First-principles data

NiGeS (P213, No. 198), temperature: 600, bands: hse06, carriers: holes, doping: 19
functional: AMSET without the carriers' screening of phonons (r2SCAN's bands fitted to HSE06's, with spin-orbit coupling)
p-type Seebeck coefficient S (10¹⁹ cm⁻³, 600 K, AMSET): 246 μV/K
AMSET-calculated p-type power factor maximized over carrier concentration at 600 K: 174.5 μW/(cm K²)
maximum p-type power factor along the best axis at 600 K from AMSET: 174.5 μW/(cm K²)
ratio of the maximum p-type power factor along the best axis to the worst-axis power factor at the same carrier concentration (AMSET, 600 K): 1.0
peak p-type ZT at 600 K with an assumed lattice thermal conductivity: 2.06